Simulation summary

Calculations on Nb5W4 (P-3m1) with PET-OMat-S (machine-learned potential) yield a unit cell volume (Z = 1) of 155.2 Å³.
With r²SCAN, we obtain for LiTaW3Se2S6 (P63/mmc) a cell volume of 489.8 Å³ and a number of formula units Z of 2.